First-principles data

Na2Mg2BiP [P4mm] by r2SCAN shifted to the HSE06 gap + SOC => zero-frequency electronic refractive index 2.95, electronic dielectric constant 8.69, refractive index at 589 nm 3.45, optical birefringence (λ → ∞) 0.085, birefringence at 589 nm 0.200, absorption threshold for vertical transitions at α = 1 μm⁻¹ 1.15 eV
ordered Mg$_{0.5}$Hg$_{0.5}$Se [P$\bar{4}$m2], Li on the Mg site by DD-RSH-CAM => transition level ε(+/-) measured from the VBM 0.66 eV, transition level ε(+/-) measured down from the CBM 1.33 eV
ZnSe2O5 [Pbcn], at 300 K by r2SCAN => force from third-order IFCs as % of that from second-order IFCs at classical thermal displacements 16, Γ$_{4ph}$ as a percentage of Γ$_{total}$ for heat-carrying phonons 10, percentage of lattice thermal conductivity from wave-like tunnelling 22
YInS$_2$ [R$\bar{3}$m] by SCAN+rVV10 => heat of formation -1.7 eV per atom
trigonal Cd4SSeTe2 [P3m1] by OFR2 => computed lowest direct bandgap 0.342 eV
CeMnPuO$_6$ [P4$_2$nm] by r2SCAN+U => V$_{zz}$(Mn) -3.06 ×10²¹ V/m², asymmetry parameter of the electric field gradient at Mn 0.96, Mn NQCC (absolute value) 24.4 MHz, highest-frequency Mn NQR line 6.49 MHz
Nb3Mo4 [I4/mmm] by r2SCAN => bare intraband plasma frequency ħω_p 7.55 eV, lowest bare plasma energy over all polarisations 7.10 eV, lowest plasmon excitation energy 11.06 eV, negative of the ratio of the real to the imaginary part of the permittivity at 633 nm 0.11, solar energy absorption of an opaque layer 33 %, VLT (10 nm film) 16 %
Bi$_2$Ta$_3$Se$_6$ [P6$_3$/mcm] by r2SCAN+rVV10 => V$_{zz}$(Bi) 64.5 ×10²¹ V/m², asymmetry parameter of the electric field gradient at Bi 0.00, Bi NQCC (absolute value) 659 MHz, highest-frequency Bi NQR line 110 MHz, V$_{zz}$(Ta) -12.1 ×10²¹ V/m², asymmetry parameter of the electric field gradient at Ta 0.25
Ca2Zn3In [Fmmm] by r2SCAN => D(E$_F$) 0.51 per eV per atom
CaFe$_4$Sb$_{12}$ [Im$\bar{3}$] by r2SCAN+D3 => site-resolved spin magnetic moment of Fe 1.33 μB
Zr$_2$PdZn [P4/mmm] by r2SCAN => interband ε$_2$ at 0.5 eV 93, interband ε$_2$ at 0.75 eV 59, interband ε$_2$ at 1 eV 40, interband ε$_2$ at 1.25 eV 28, interband ε$_2$ at 1.5 eV 19, interband ε$_2$ at 2 eV 14
ZrTi2Pd3 [P4/mmm] by r2SCAN => bulk resistivity times mean free path along the axis where the product is largest 9.68 ×10⁻¹⁶ Ω m²
α-vanadium pentoxide, strained +2.25% in shear between [010] and [100] by PBEsol+DMFT => maximum PM-phase persistent d-shell moment 0.039 μB, maximum instantaneous local moment of a d shell 1.461 μB
cristobalite-He II (HeSiO$_2$) by r2SCAN => V$_{zz}$(He) 0.007 ×10²¹ V/m², asymmetry parameter of the electric field gradient at He 0.00, V$_{zz}$(Si) -0.029 ×10²¹ V/m², asymmetry parameter of the electric field gradient at Si 0.00
RbNiH [Cmcm] by PBEsol+SOC => near-Fermi-level density of states (DOS, window half-width ≈ 0.2 eV) 0.387 states/eV per atom, highest spin moment of any atom 0.147 μB, max. abs. orbital moment on a single atom 0.020 μB
Ge$_2$Se$_5$ [C2] by r2SCAN+rVV10 => density ρ 4.73 g/cm3, formation energy ΔE$_{cp}$ relative to the most competing phases 16 meV per atom, E$_{coh}$ per atom 3.33 eV per atom
WO(AsO$_4$) [C2/c] by r2SCAN+U => largest spin magnetic moment in an atom-centered sphere 0.43 μB, mean spin-splitting energy over the uppermost 1 eV of the occupied bands 0.175 eV, avg. spin splitting (CBM to CBM + 1 eV) 0.027 eV
HgO [P3221] by r2SCAN+D4 (remark: doubtful) => hole effective mass (harmonic mean over directions) 1.840 m_0
Sc$_2$ZrMoO$_8$ [Cmmm] by r2SCAN => B/G 2.12, longitudinal elastic wave velocity (v$_l$) 8.24 km/s, transverse acoustic velocity 4.43 km/s, Debye-averaged speed of sound 4.95 km/s, Debye temperature (Θ$_D$) 643 K, minimal lattice thermal conductivity (k$_{min}$) 1.8 W m-1 K-1
Sr$_2$Ag$_5$Sn$_3$ [Ibam] by r2SCAN => V$_{zz}$(Sr) 2.46 ×10²¹ V/m², asymmetry parameter of the electric field gradient at Sr 0.38, Sr NQCC (absolute value) 18.1 MHz, highest-frequency Sr NQR line 2.99 MHz
Sr$_2$InGaS$_5$ [Cmc2$_1$], conduction-band electrons by r2SCAN + SOC => 300 K Seebeck coefficient when doped to 1e+18 carriers per cubic centimeter -442 μV K⁻¹, 300 K Seebeck coefficient when doped to 1e+19 carriers per cubic centimeter -250 μV K⁻¹, 300 K Seebeck coefficient when doped to 1e+20 carriers per cubic centimeter -98 μV K⁻¹, 300 K Seebeck coefficient when doped to 1e+21 carriers per cubic centimeter -32 μV K⁻¹
monoclinic lithium sulfate, 300 K by r2SCAN => volumetric heat capacity at constant volume 2.27 MJ/(m³ K)
SmHP$_4$O$_{12}$ [P$\bar{1}$] by r2SCAN => B/G 1.04, longitudinal elastic wave velocity (v$_l$) 4.76 km/s, transverse acoustic velocity 3.09 km/s, Debye-averaged speed of sound 3.38 km/s, Debye temperature (Θ$_D$) 430 K, minimal lattice thermal conductivity (k$_{min}$) 1.1 W m-1 K-1
Au3PSe4 [I-42m] by PBE0 => computed band-gap energy 0.5 eV